r2SCAN+U predicts that spinel Mn2CoO4 (at 300 kelvin) has a lattice thermal conductivity along the a axis of 23 W/mK, a phonon thermal conductivity along b of 23 W/mK and a c-axis phonon thermal conductivity k_ph of 14 W/mK.

r2SCAN+rVV10 gives Cu2CdSnTe4(001) deposited on TiO2(110) (P4_2/mnm) a work of separation of 0.432 J/m^2, a shortest distance across the interface of 1.99 Å and an interface dipole Δ of -0.482 eV.

r2SCAN+rVV10 predicts that C16H10BrFO in P-1 has an energy above hull (E_hull) of 229 meV per atom, a cohesive energy of the solid of 5.34 eV atom⁻¹ and a mass density of 1.76 g/cm^3.

PBEsol predicts that MgTl2SiS4 in I-42m has a lowest ω_opt(Γ) (< 0 if imaginary) of 12.08 cm^-1.

r²SCAN predicts that SnSc2N in R-3m has a nitrogen 2p occupation number per atom of 4.2 and a centre of gravity of the occupied N 2p states with respect to the Fermi energy of -4.34 eV.

r2SCAN+U gives CuCr3(PO4)4 in Pm a second-order elastic constant C46 of 4.1 GPa.

r²SCAN predicts that Ni4TiY2Ge3 in P-4m2 has a magnetization of 0.13 T and a P(E_F) of -4 %.

r²SCAN predicts that Sc6CN2S3 in C2/m has a shear modulus of 103 GPa, a Young's modulus (Y) of 249 GPa, a Poisson's coefficient ν of 0.21, a mass density of 3.85 g/cm^3, a bulk modulus of 143 GPa and a universal anisotropy of 0.06.

r²SCAN gives the (211) surface of TaSi2 in I4/mmm a surface energy σ of 2.32 J/m^2.

r²SCAN predicts that Al9HfLi2 in P4/mmm has an imaginary part of the interband dielectric function at 3 eV of 21 and an imaginary part of the interband dielectric function at 5 eV of 4.7.

r2SCAN, of the electrons alone, at long wavelengths gives normal spinel In2MgO4 a birefringence of 0.000 and a refractive index of 1.915.

r²SCAN gives ZnPt3B in C2/m a DOS(E_F) (with SOC) of 0.29 per eV per atom and an E_coh (SOC) of 4.98 eV atom⁻¹.

r²SCAN gives FeMnTiGe in F-43m an imaginary part of the interband dielectric function at 0.5 eV of 36, an imaginary part of the interband dielectric function at 0.75 eV of 37, an imaginary part of the interband dielectric function at 1 eV of 24, an imaginary part of the interband dielectric function at 1.25 eV of 17, an imaginary part of the interband dielectric function at 1.5 eV of 18 and an imaginary part of the interband dielectric function at 2 eV of 27.

r2SCAN+U shifted to the HSE06 gap predicts that Mn8Bi3LaO20 in Pm has a refractive index extrapolated to infinite wavelength of 2.45, a high-frequency dielectric constant of 6.01, an optical constant n at 589 nm of 2.62, a birefringence in the long-wavelength limit of 0.157, an optical birefringence at 589 nm of 0.185 and a lowest photon energy with direct absorption coefficient α_dir ≥ 1 μm⁻¹ of 2.61 eV.

r2SCAN+U gives Fe2Be2GeSiO8 in R3 a r2SCAN+U full-QHA orientation-averaged linear expansion coefficient α_L(300 K) of 1.8 10⁻⁶/K, a fraction of the positive contribution to thermal expansion canceled by modes with negative Grüneisen parameters at room temperature (r2SCAN+U) of 44 % and a thermoelastic relaxation strength Δ_TE (r2SCAN+U, T = 300 K) of 0.52 parts per thousand.

PBEsol predicts that Be2PAt in I-42d has a lowest ω_opt(Γ) (< 0 if imaginary) of 79.36 cm^-1.